When LiMgPtSb (F-43m, No. 216) is calculated with LAK, the unit cell volume (Z = 4) is 276.8 Å³ and the volume per atom is 17.30 Å³.
We ran DFT (PBEsol) on F$_{6}$NiSr (R-3, No. 148) and found that its unit cell volume (hexagonal axes, 24 atoms) is 322.9 Å³.
We ran r2SCAN meta-GGA on Gd2IrO5 (P-1) and found that its unit cell volume is 221.8 Å³ and its number of formula units Z is 2.
When InGaNAs (P3m1) is calculated with MACE-MPA-0 (machine-learned potential), the unit cell volume is 158.2 Å³ and the number of formula units Z is 2.
We ran DFT-LDA on BiSc$_{3}$SeTe$_{5}$ (Cm, No. 8) and found that its unit cell volume is 568.9 Å³ and its number of formula units Z is 2.
We ran DFT (PBE) on anyuiite (AuPb$_{2}$) and found that its unit cell volume (12 atoms) is 323.8 Å³.
When γ-GaSe (R3m) is calculated with r2SCAN meta-GGA, the unit cell volume (hexagonal axes) is 308.4 Å³ and the number of atoms in the cell is 12.
When C$_{14}$H$_{10}$CdN$_{6}$S$_{2}$ (P-1, No. 2) is calculated with r2SCAN+rVV10, the unit cell volume (33 atoms) is 377.5 Å³.
We ran r2SCAN+U+rVV10 on MgSb2O6 (P42/mnm) and found that its unit cell volume is 200.3 Å³ and its number of atoms in the cell is 18.
When NSc$_{2}$ (I4$_{1}$/amd, No. 141) is calculated with r2SCAN meta-GGA, the unit cell volume (12 atoms) is 191.7 Å³.
When Al$_{6}$As$_{4}$GaN$_{3}$ (R3m, No. 160) is calculated with DFT (PBEsol), the unit cell volume (hexagonal axes, Z = 3) is 718.9 Å³ and the volume per atom is 17.12 Å³.
We ran PET-MAD-S 1.6 (machine-learned potential) on Br$_{3}$Cl$_{3}$CsPtRb (R3m, No. 160) and found that its unit cell volume (hexagonal axes) is 855.8 Å³ and its number of atoms in the cell is 27.
When B$_{2}$CrFe (Amm2, No. 38) is calculated with r2SCAN meta-GGA, the unit cell volume is 65.74 Å³ and the number of formula units Z is 2.
When CSc$_{3}$Zn (Imma, No. 74) is calculated with r2SCAN meta-GGA, the unit cell volume is 358.0 Å³ and the number of formula units Z is 4.
We ran r2SCAN meta-GGA on As$_{5}$Ga$_{8}$P$_{3}$ (P2, No. 3) and found that its unit cell volume (16 atoms) is 348.1 Å³.
We ran r2SCAN+rVV10 on Hg$_{3}$MgO$_{4}$ (P-1, No. 2) and found that its unit cell volume is 697.0 Å³ and its number of formula units Z is 6.